HSE06 + SOC predicts that n-type carriers in InSbS in Cm has a highest power factor normalised by the relaxation time at 300 K with a Seebeck coefficient of magnitude no less than 100 microvolts per K of 4.0 ×10¹⁰ W/(m K² s), a highest power factor normalised by the relaxation time at 600 K with a Seebeck coefficient of magnitude no less than 100 microvolts per K of 21 ×10¹⁰ W/(m K² s) and a highest power factor normalised by the relaxation time at 900 K with a Seebeck coefficient of magnitude no less than 100 microvolts per K of 52 ×10¹⁰ W/(m K² s).